Simulation summary

As measured, CuTa2O6 (phase not stated) has a band gap of 2.4 eV. At the hybrid DFT (HSE06) level, monoclinic CuTa2O6 in C2/m shows a calculated bandgap of 3.7 eV. At the DFT-PBEsol level, the (11-20) facet of rhombohedral TiTaRe2 in R-3m shows a surface energy γ of 3.3 J/m2. According to r2SCAN+rVV10, monoclinic C10H17N5O5 in P21 has a distance to the convex hull of 135 meV per atom, a cohesive energy of the solid of 4.62 eV/atom and a mass density of 1.51 g/cm³. According to r2SCAN+rVV10, monoclinic C2H10Li2N2O8S2 in C2/c has an elastic stiffness constant C11 of 45.1 GPa, an elastic stiffness constant C12 of 23.0 GPa, an elastic stiffness constant C13 of 27.6 GPa, an elastic stiffness constant C22 of 63.9 GPa, an elastic stiffness constant C23 of 24.6 GPa and an elastic stiffness constant C33 of 72.3 GPa. At the DFT (r2SCAN) level, tetragonal Ca2SiO3Cl2 in I4/m shows a slope of Eg versus pressure of 61.5 meV/GPa, a calculated band-gap deformation potential dE_g/d ln V of -4.19 eV, a calculated V(∂Eg^dir/∂V) of -4.65 eV and a hydrostatic bulk modulus of 68.2 GPa. At the hybrid DFT (HSE06) level, trigonal AgScSe2 in P-3m1 shows a calculated bandgap of 1.4 eV. According to hybrid DFT (HSE06), C8H6Br2Cu2N4 in P21/c has a calculated minimum direct band gap of 1.79 eV and a calculated band gap with SOC of 1.67 eV. At the DFT (r2SCAN) level, orthorhombic BaSn2F11 in Cmmm shows an electron effective mass mn* (density of states) of 21 m₀, a conduction-band effective DOS at 300 K of 2.4e+21 cm^-3, a separation between the lowest conduction band and the next one of the same spin of 3.45 eV, a spin splitting between the conduction band edges of 3.46 eV, a hole effective mass of 5.4 m₀ and an effective hole mass for density of states calculations of 6.5 m₀. According to DFT (r2SCAN), rhombohedral Ca3MgZn8 in R3m has a bare Drude plasma energy of 5.12 eV, a lowest bulk plasmon energy of 11.64 eV, a plasmonic figure of merit −ε′/ε″ at 633 nm of 1.1, a solar absorptivity of the opaque material of 23 %, a light transmittance τv of a 10 nm layer of 23 % and a spectral extent of optical hyperbolicity of 0.00 eV. According to r2SCAN+rVV10, amorphous silicon barium aluminum oxynitride (Ba/(Si+Ba+Al) = 0.17, Al/(Si+Ba+Al) = 0.1, N/(N+O) = 0.63) (remark: a learned potential made the glass) has a ρ of 3.433 g/cm³, a Young's modulus of elasticity of 122.750 GPa, a mean cationic coordination number ⟨CN⟩ of 4.567, a mean bond length of 2.060 Å and an energy of formation from the elements of -1.831 eV/atom. At the r2SCAN+U+rVV10 level, SrCa2MnBr8 in P2/m shows an electron effective mass along b of 2.5 m₀, an effective electron mass at 9° to the [10−1] direction of 6.2 m₀ and an effective electron mass at 6° to the [101] direction of 11 m₀. According to r2SCAN + SOC, electrons in SmCuO2 in R-3m has a maximum S²σ/τ at 300 K of 12 ×10¹⁰ W/(m K² s), a maximum S²σ/τ at 600 K of 31 ×10¹⁰ W/(m K² s) and a maximum S²σ/τ at 900 K of 57 ×10¹⁰ W/(m K² s). At the DFT (r2SCAN) level, tetragonal Rb2VBr5 in I4mm ([001] axis strained uniaxially by -1.6%) shows a calculated bandgap of 0.0 eV. At the hybrid DFT (HSE06) level, Cu2ZnIn2S5 in C2221 shows a calculated minimum direct band gap of 1.53 eV, a mass density of 4.56 g/cm³ and an E_hull (compound itself excluded from the hull) of 2 meV per atom. At the hybrid DFT (HSE06) level, the (010) surface of Ba5P4 in Pnma (ending in P over 2 Ba, from the bulk band edges) shows an E_vac − E_CBM of 2.8 eV. According to r2SCAN+rVV10, monoclinic Ti2AsTe6 in C2/m has an average Bader volume of Ti of 10.9 Å3, an average Bader volume of As of 19.4 Å3 and an average Bader volume of Te of 36.2 Å3. At the hybrid DFT (HSE06) level, trigonal HgCdSeTe in P3m1 ([1-100] axis strained uniaxially by -1.2%) shows a calculated bandgap of 0.2 eV. According to PBE0, F on O's site next to F on O's site in alpha-Al2O3 in R-3c has an E(2+/0) - E_VBM of 6.99 eV and an E(0/2−) - E_VBM of 8.12 eV. At the PET-MAD-S 1.6 (machine-learned potential) level, orthorhombic HfNb2 in Cmmm shows a lowest optical phonon frequency at Γ (imaginary shown as negative) of 53.78 1/cm. According to DFT (r2SCAN), cubic YZr3Ir2 in Fd-3m has an average volume per atom of 22 A^3/atom. At the DFT (r2SCAN) level, TiIr4Ga3 in Pmma shows a small-sphere absorption in water over the 400–700 nm range of 11 μm²/μm³ and a small-sphere absorption in water over the 700–1350 nm range of 4.3 μm²/μm³. According to DFT (r2SCAN), the (101) surface of Fe2Pt3 in Fdd2 has a surface energy γ of 1.9 J/m2. According to r2SCAN+U, monoclinic U2Cm3O10 in Cm has an effective mass of electrons at an angle of 3° to the normal of the ab plane of 4.6 m₀ and an electron effective mass along b of 5.0 m₀. According to DFT (r2SCAN), triclinic Y13Mg2 in P-1 has a G of 23.0 GPa, a Young's modulus of elasticity of 57.9 GPa, a Poisson's ratio ν of 0.26, a mass density of 4.16 g/cm³, a hydrostatic bulk modulus of 39.6 GPa and an A^U of 1.1.